Formula  Symmetry  Method  Result
Ag2ZnGa6  C2/m  r2SCAN meta-GGA  Vzz at the Ag nucleus 3.63 ×10²¹ V/m²; ηQ(Ag) 0.02; Vzz at the Zn nucleus 1.82 ×10²¹ V/m²; ηQ(Zn) 0.79; modulus of the zinc nuclear quadrupole coupling e²Qq/h 5.38 MHz; highest NQR transition frequency for Zn 1.47 MHz
hexagonal GaIrFe  #189  r2SCAN meta-GGA  Vzz at the Fe nucleus 3.16 ×10²¹ V/m²; ηQ(Fe) 0.29; Vzz at the Ga nucleus 8.56 ×10²¹ V/m²; ηQ(Ga) 0.49; modulus of the gallium nuclear quadrupole coupling e²Qq/h 35.4 MHz; highest NQR transition frequency for Ga 18.4 MHz
perovskite RhSmO₃  -  r2SCAN meta-GGA  Vzz at the Rh nucleus -3.67 ×10²¹ V/m²; ηQ(Rh) 0.66
trigonal Bi₃Mn₄O₁₅N  #149  r²SCAN+U+rVV10  Vzz at the N nucleus -0.132 ×10²¹ V/m²; ηQ(N) 0.07; modulus of the nitrogen nuclear quadrupole coupling e²Qq/h 0.065 MHz; highest NQR transition frequency for N 0.050 MHz
SiOF2  Pbcm  r²SCAN+rVV10  Vzz at the Si nucleus -1.77 ×10²¹ V/m²; ηQ(Si) 0.98; Vzz at the O nucleus 9.98 ×10²¹ V/m²; ηQ(O) 0.10; modulus of the oxygen nuclear quadrupole coupling e²Qq/h 6.18 MHz; highest NQR transition frequency for O 1.85 MHz
orthorhombic PdSc₆C₄  #63  r2SCAN meta-GGA  Vzz at the Pd nucleus 5.65 ×10²¹ V/m²; ηQ(Pd) 0.21; modulus of the palladium nuclear quadrupole coupling e²Qq/h 90.2 MHz; highest NQR transition frequency for Pd 26.8 MHz
rhombohedral MgY₃Ba₃Se₈  #166  r²SCAN+rVV10  Vzz at the Mg nucleus 0.09 ×10²¹ V/m²; ηQ(Mg) 0.00; modulus of the magnesium nuclear quadrupole coupling e²Qq/h 0.455 MHz; highest NQR transition frequency for Mg 0.136 MHz
orthorhombic CdAgRb₂Cl₅  #36  r²SCAN+rVV10  Vzz at the Ag nucleus 12.2 ×10²¹ V/m²; ηQ(Ag) 0.60; Vzz at the Cd nucleus 4.92 ×10²¹ V/m²; ηQ(Cd) 0.95
monoclinic RhSrKO₃  #12  r2SCAN meta-GGA  Vzz at the K nucleus -1.24 ×10²¹ V/m²; ηQ(K) 0.45; modulus of the potassium nuclear quadrupole coupling e²Qq/h 1.81 MHz; highest NQR transition frequency for K 0.937 MHz; Vzz at the Sr nucleus 2.04 ×10²¹ V/m²; ηQ(Sr) 0.30
tetragonal IrRuNb₂  #123  r2SCAN meta-GGA  Vzz at the Nb nucleus 1.36 ×10²¹ V/m²; ηQ(Nb) 0.50; modulus of the niobium nuclear quadrupole coupling e²Qq/h 10.5 MHz; highest NQR transition frequency for Nb 1.72 MHz; Vzz at the Ru nucleus 5.37 ×10²¹ V/m²; ηQ(Ru) 0.00
rhombohedral Pd₃Mg₂P  #166  r2SCAN meta-GGA  Vzz at the Mg nucleus -1.36 ×10²¹ V/m²; ηQ(Mg) 0.00; modulus of the magnesium nuclear quadrupole coupling e²Qq/h 6.55 MHz; highest NQR transition frequency for Mg 1.97 MHz; Vzz at the P nucleus -1.54 ×10²¹ V/m²; ηQ(P) 0.00
Ba2BiAs  Cmcm  r²SCAN+rVV10  Vzz at the Ba nucleus 6.62 ×10²¹ V/m²; ηQ(Ba) 0.04; modulus of the barium nuclear quadrupole coupling e²Qq/h 37.8 MHz; highest NQR transition frequency for Ba 18.9 MHz; Vzz at the Bi nucleus 118 ×10²¹ V/m²; ηQ(Bi) 0.13
tetragonal V₂TaHfGe₂  #99  r2SCAN meta-GGA  Vzz at the Hf nucleus -9.38 ×10²¹ V/m²; ηQ(Hf) 0.00; modulus of the hafnium nuclear quadrupole coupling e²Qq/h 764 MHz; highest NQR transition frequency for Hf 164 MHz; Vzz at the Ta nucleus -15.6 ×10²¹ V/m²; ηQ(Ta) 0.00
Rb3CoRh2Se6  C2/m  r2SCAN meta-GGA  Vzz at the Co nucleus 0.23 ×10²¹ V/m²; ηQ(Co) 0.34; modulus of the cobalt nuclear quadrupole coupling e²Qq/h 2.34 MHz; highest NQR transition frequency for Co 0.496 MHz; Vzz at the Rh nucleus 1.30 ×10²¹ V/m²; ηQ(Rh) 0.05
rhombohedral ordered Ca₂Hg₀.₅Cd₀.₅Pb  #166  r2SCAN meta-GGA  Vzz at the Cd nucleus -0.11 ×10²¹ V/m²; ηQ(Cd) 0.00; Vzz at the Pb nucleus -0.04 ×10²¹ V/m²
IrSb3  Im-3  r2SCAN meta-GGA  Vzz at the Sb nucleus -18.2 ×10²¹ V/m²; ηQ(Sb) 0.71; modulus of the antimony nuclear quadrupole coupling e²Qq/h 239 MHz; highest NQR transition frequency for Sb 66.3 MHz
hexagonal ordered CaMg₁.₅Zn₀.₅  #194  r2SCAN meta-GGA  Vzz at the Zn nucleus -1.24 ×10²¹ V/m²; ηQ(Zn) 0.00; modulus of the zinc nuclear quadrupole coupling e²Qq/h 3.65 MHz; highest NQR transition frequency for Zn 1.10 MHz
La2AgAl7  P-4m2  r2SCAN meta-GGA  Vzz at the La nucleus 3.85 ×10²¹ V/m²; ηQ(La) 0.65; modulus of the lanthanum nuclear quadrupole coupling e²Qq/h 19.2 MHz; highest NQR transition frequency for La 3.93 MHz; Vzz at the Ag nucleus -5.24 ×10²¹ V/m²; ηQ(Ag) 0.00
cubic Ti₃ZrN  #221  r2SCAN meta-GGA  Vzz at the Zr nucleus 0.00 ×10²¹ V/m²; Vzz at the Ti nucleus -7.17 ×10²¹ V/m²; ηQ(Ti) 0.00; modulus of the titanium nuclear quadrupole coupling e²Qq/h 42.8 MHz; highest NQR transition frequency for Ti 9.17 MHz; Vzz at the N nucleus 0.00 ×10²¹ V/m²
orthorhombic IrFe₂B  #63  r2SCAN meta-GGA  Vzz at the Fe nucleus 1.21 ×10²¹ V/m²; ηQ(Fe) 0.83; Vzz at the B nucleus -0.26 ×10²¹ V/m²; ηQ(B) 0.18; modulus of the boron nuclear quadrupole coupling e²Qq/h 0.253 MHz; highest NQR transition frequency for B 0.127 MHz
orthorhombic SnK₄Se₄  #62  r²SCAN+rVV10  Vzz at the Sn nucleus -5.07 ×10²¹ V/m²; ηQ(Sn) 0.37
monoclinic Pt₅Tl₂S₆  #14  r2SCAN meta-GGA  Vzz at the Tl nucleus 11.2 ×10²¹ V/m²; ηQ(Tl) 0.75
TiMoP2  Imm2  r2SCAN meta-GGA  Vzz at the Ti nucleus 2.31 ×10²¹ V/m²; ηQ(Ti) 0.53; modulus of the titanium nuclear quadrupole coupling e²Qq/h 13.8 MHz; highest NQR transition frequency for Ti 2.87 MHz; Vzz at the Mo nucleus -4.75 ×10²¹ V/m²; ηQ(Mo) 0.89
trigonal MnS₂O₆F₂  #147  r²SCAN+U+rVV10  Vzz at the Mn nucleus -0.156 ×10²¹ V/m²; ηQ(Mn) 0.00; modulus of the manganese nuclear quadrupole coupling e²Qq/h 1.25 MHz; highest NQR transition frequency for Mn 0.374 MHz; Vzz at the S nucleus 8.02 ×10²¹ V/m²; ηQ(S) 0.00